Computed values

When the Hf-Pd-Au compound HfPdAu (space group I4mm) is calculated with r2SCAN, the Hf–Pd nearest-neighbor distance is 2.82 angstrom and the Pd–Au nearest-neighbor distance is 2.83 angstrom.

We ran r2SCAN on the Li-Hf-Al compound LiHfAl₆ (space group P4/mmm) and found that its first-neighbor distance r(Al–Al) is 2.81 angstrom, its Li–Al nearest-neighbor distance is 2.81 angstrom and its Hf–Al nearest-neighbor distance is 2.84 angstrom.

When MgRh3Ge7 (space group R-3c) is calculated with r2SCAN, the heat of formation is -0.3 eV/atom.

We ran r2SCAN on BaLi₂MgO₈V₂ (space group P-3) and found that its me* is 4.51 m0.

We ran r2SCAN on the V-Ga-Al compound VGa₂Al (space group I-4m2) and found that its interband imaginary permittivity ε″ at 3 eV is 21 and its interband imaginary permittivity ε″ at 5 eV is 21.

We ran PBEsol on Bi substituting for Si in Ge3Si3N8 (space group P-6) (1 in 6) and found that its calculated E_LUMO − E_HOMO is 0.000 eV.

When a vacancy on the oxygen sublattice (V_O) in AlWO₄ (aluminum tungsten oxide) (space group C2/m) (8j site at (0.15, 0.25, 0.3), most favorable growth conditions for the defect) is calculated with r²SCAN with HSE06 band edges (remark: further charges may be stable), the defect formation energy at the valence band maximum (q = +2) is -0.73 eV.

We ran r²SCAN+rVV10 with HSE06 band edges on orthorhombic Sr₃GeO(100)/monoclinic ZrS₃(001) and found that its valence band offset (Sr₃GeO relative to ZrS₃) is 1.22 eV and its conduction band offset (Sr₃GeO relative to ZrS₃) is -0.09 eV.

We ran PBEsol on NbN (niobium nitride) (space group R3m) and found that its basal-plane resistivity scaling figure of merit (ρ0λ) is 11.33 10⁻¹⁶ Ω m² and its (ρλ)_c is 21.17 10⁻¹⁶ Ω m².

We ran r²SCAN+rVV10 on HgUI4 (space group C2/c) and found that its calculated E_gap is 0.2 eV.

We ran r²SCAN+rVV10 on BeK₂Po₂ (space group Ibam) and found that its Be quadrupolar coupling constant CQ (absolute value) is 0.033 MHz, its frequency of the uppermost Be NQR line is 0.018 MHz, its principal component of the electric field gradient at the polonium site is -39.9 ×10²¹ V/m² and its asymmetry parameter of the electric field gradient at Po is 0.13.

When the Na-Tl-Pb compound NaTl₅Pb₅ (space group Cm) is calculated with the bands' velocities (r²SCAN, with PBEsol's spin-orbit correction), the ωp (r2SCAN + SOC correction, if any) is 3.68 eV.

When p-type conduction in HfO₂ (hafnium oxide) (space group Pbca) is calculated with r²SCAN + SOC, the maximum power factor per unit relaxation time (PF/τ) at 300 K is 14 ×10¹⁰ W/(m K² s), the maximum power factor per unit relaxation time (PF/τ) at 600 K is 25 ×10¹⁰ W/(m K² s) and the maximum power factor per unit relaxation time (PF/τ) at 900 K is 34 ×10¹⁰ W/(m K² s).

We ran vdW-DF3-opt2 on Cd₂O₁₂S₃Tl₂ (space group P2₁3) and found that its calculated E_gap is 4.3 eV.

We ran r2SCAN on ClF₂Li₆N (space group C2/m) and found that its energy above the convex hull is 78 meV atom⁻¹, its cohesive energy Ec is 3.52 eV/atom and its mass density is 1.68 g cm⁻³.

We ran revTPSS on BaBeAsH (space group P3m1) and found that its cell volume per atom is 18 Å³/atom.

When B2CS (space group I-42d) is calculated with PBEsol, the ΘD (elastic) is 1325 K.

When the Ca-Cu-Au compound CaCu₂Au₄ (space group I4/mmm) is calculated with r2SCAN, the ⟨q_Bader⟩(Ca) is 1.47 e, the ⟨q_Bader⟩(Cu) is 0.29 e and the ⟨q_Bader⟩(Au) is -0.51 e.

We ran r2SCAN on MgAg6Au (space group P4/mmm) and found that its elastic stiffness constant C11 is 143 GPa, its elastic stiffness constant C12 is 63.6 GPa, its elastic stiffness constant C13 is 94.1 GPa, its elastic stiffness constant C33 is 120 GPa, its elastic stiffness constant C44 is 48.6 GPa and its elastic stiffness constant C66 is 19.3 GPa.

When BaFS (space group C2/m) (calculated at 300 K) is calculated with r2SCAN, the κL is 2.8 W/m·K, the lattice thermal conductivity without isotope scattering is 2.8 W/m·K, the lattice thermal conductivity κL for 100 nm grains is 2.1 W/m·K, the thermal diffusivity of the lattice is 1.7 mm²/s, the heat capacity at constant volume (Cv) is 1.69 MJ/(m³ K) and the heat-capacity-weighted relative anharmonic linewidth (% of phonon frequency) is 2.5.

When p-type conduction in Hf-Au-In compound HfAuIn (space group F-43m) is calculated with HSE06 + SOC, the maximum power factor per unit relaxation time (PF/τ) at 300 K is 9.2 ×10¹⁰ W/(m K² s), the maximum power factor per unit relaxation time (PF/τ) at 600 K is 23 ×10¹⁰ W/(m K² s) and the maximum power factor per unit relaxation time (PF/τ) at 900 K is 41 ×10¹⁰ W/(m K² s).

In the lab, CdS (P63mc) shows a refractive index of 2.46 (single crystal, at 633 nm, in the basal plane, uniaxial crystal). In the lab, CdS (hexagonal, point group 6mm, P63mc) shows a refractive index of 2.477 (single crystal, at 633 nm, along c). We ran r²SCAN+rVV10 shifted to the HSE06 gap on CdS (cadmium sulfide) (space group P4₂/mnm) and found that its ordinary refractive index at 589 nm is 2.39 and its index of refraction for c-polarized light (589 nm) is 2.45.

We ran r²SCAN+rVV10 with HSE06 band edges on C15 NdPt₂(110)/cubic CdF₂(110) (remark: this method failed a lab check: a barrier's change between two metals on one substrate; 4f levels left out) and found that its electron Schottky barrier is 0.242 eV and its hole Schottky barrier is 4.98 eV.

When MnNb₂O₆ (manganese niobium oxide) (space group Pbcn) is calculated with r²SCAN+U and HSE06, the highest polar longitudinal optical phonon frequency is 874 cm-1.